Simulation summary

According to r2SCAN+U+rVV10, Br$_3$KMn in #62 has a hole effective mass along the a axis of 3.1 mₑ, a b-axis hole effective mass of 3.4 mₑ and a m$_h$* along c of 9.5 mₑ.